Calculated properties

With DFT (LDA), we obtain for Mn2ZnGa (space group P4/mmm, #123) (remark: other calculations of this phase find no net moment) a total spin moment of 4.98 μB/formula unit.